DFT results

| Crystal | Symmetry | Functional | Result |
|---|---|---|---|
| Ti2Te | Cmcm, orthorhombic | r2SCAN | volume of the conventional unit cell (12 atoms) 218.8 Å³; volume per atom 18.23 Å³ |
| NbLi6RbO6 | R-3m, rhombohedral | HSE06 | unit-cell volume (hexagonal axes, Z = 3) 424.2 Å³ |
| Cu2AsSe2S | Cmc21 | PBEsol | unit cell volume (24 atoms) 511.2 Å³; volume per atom 21.30 Å³ |
| BeAlB | F-43m | r2SCAN+SOC | volume of the conventional unit cell (12 atoms) 121.3 Å³; volume per atom 10.11 Å³ |
| SnMgO3 | I4/mcm, tetragonal | PET-OMat-S+D3(BJ) (machine-learned potential) | volume of the conventional unit cell 239.7 Å³; number of formula units Z 4 |
| AlZnPTe | R3m, rhombohedral | LDA | unit cell volume (hexagonal axes, 12 atoms) 280.0 Å³ |
| L12 Ni3Si | - | r2SCAN+rVV10 | unit cell volume (4 atoms) 41.37 Å³; volume per atom 10.34 Å³ |
| Sn2GeC | I212121 | PET-OMat-S (machine-learned potential) | unit cell volume (Z = 4) 350.6 Å³; volume per atom 21.91 Å³ |